Computed values

When LaSiAs3 (Pna21) is calculated with r2SCAN shifted to the HSE06 gap, the refractive index at 589 nm (along a) is 3.92, the refractive index at 589 nm (along b) is 4.10 and the refractive index at 589 nm (along c) is 4.11. We ran DFT (r2SCAN) on Ta3Li2NaO6 (Cm) and found that its theoretical band gap is 2.08 eV. We ran HSE06+D3(BJ) on Nb2O5 (P-1) (on the lattice of V2O5) and found that its theoretical band gap is 4.55 eV. In experiments on unstrained Nb2O5 (phase not stated), the band gap is 3.49 eV (approximate). We ran DFT-PBEsol on Al3Au2Y3 (P31m) and found that its density of states within about 0.4 eV of the Fermi level is 0.627 states/eV per atom. When ZnCu2CoSc4 (R-3m) is calculated with DFT (r2SCAN), the states at the Fermi level per eV per atom of its element (Sc 3d) is 0.75, the states at the Fermi level per eV per atom of its element (Co 3d) is 0.34, the states at the Fermi level per eV per atom of its element (Cu 3d) is 0.16 and the states at the Fermi level per eV per atom of its element (Zn 3d) is 0.013. We ran DFT (r2SCAN) on Zr2NiAs2 (P63/mmc) and found that its rms displacement along one axis at 298 K (Zr) is 0.076 Å, its rms displacement along one axis at 298 K (Ni) is 0.090 Å and its rms displacement along one axis at 298 K (As) is 0.070 Å. We ran hybrid DFT (HSE06) on the AlNaK2P2 (010) surface (Ibam) (terminated by K over P, from the bulk band edges) and found that its surface electron affinity is -0.26 eV. We ran r2SCAN+rVV10 with HSE06 band edges on ZnPtF6(01-12) [R-3] on a ZrS3(001) [P2_1/m] substrate and found that its valence offset (film less substrate) is -3.34 eV and its conduction offset (film less substrate) is -1.04 eV. When ZnPt2 (Fd-3m) is calculated with r2SCAN+SOC, the formation energy is 0.00 eV/atom. When an atomically thin sheet of Ga2Se3 (C2/m) (2 layers) is calculated with rVV10, the cleavage energy is 0.32 J/m2. When HfCu2Au (Pmmn) is calculated with DFT (r2SCAN), the mean Bader basin volume (Hf) is 13.0 Å³, the mean Bader basin volume (Cu) is 13.5 Å³ and the mean Bader basin volume (Au) is 20.8 Å³. When BeSi2Sb2 (P1) is calculated with r2SCAN+rVV10, the density is 4.38 g/cm³, the energy above competing phases is 70 meV/atom and the cohesive energy is 3.75 eV/atom. When F-43m CuI(100) on P-4m2 InGaAs2(001) [zincblende (100)], fit 4 is calculated with r2SCAN+rVV10, the shortest distance across is 2.30 Å. When Hg2SbI2 (P-1) is calculated with rVV10, the volume is 36.4 Å³/atom. We ran DFT (r2SCAN) on AlV2N (P6_3/mmc) and found that its mean Bader charge (V) is 0.93 e, its mean Bader charge (Al) is -0.16 e and its mean Bader charge (N) is -1.69 e. When Nb2Co2Pd (P4/mbm) is calculated with DFT (r2SCAN), the electrons per atom (filled shells, Nb 4d) is 4.3, the band centre from the Fermi level (filled shells, Nb 4d) is -2.84 eV, the electrons per atom (filled shells, Co 3d) is 7.8, the band centre from the Fermi level (filled shells, Co 3d) is -2.30 eV, the electrons per atom (filled shells, Pd 4d) is 9.2 and the band centre from the Fermi level (filled shells, Pd 4d) is -3.51 eV.